First-principles data

Calculations on ZrSiSb in #129 with r2SCAN meta-GGA yield a main component V_zz of the EFG tensor at Zr of -1.51 ×10²¹ V/m², an asymmetry parameter η of the Zr EFG tensor of 0.00, a magnitude of C_Q(Zr) of 6.44 MHz, a frequency of the uppermost Zr NQR line of 1.93 MHz, a main component V_zz of the EFG tensor at Si of -6.25 ×10²¹ V/m² and an asymmetry parameter η of the Si EFG tensor of 0.00.

Calculations on CdFeTi(PO4)3 in R3c with r2SCAN+U yield a main component V_zz of the EFG tensor at Cd of -9.00 ×10²¹ V/m², an asymmetry parameter η of the Cd EFG tensor of 0.00, a main component V_zz of the EFG tensor at Fe of 1.50 ×10²¹ V/m², an asymmetry parameter η of the Fe EFG tensor of 0.00, a main component V_zz of the EFG tensor at Ti of 0.12 ×10²¹ V/m² and an asymmetry parameter η of the Ti EFG tensor of 0.00.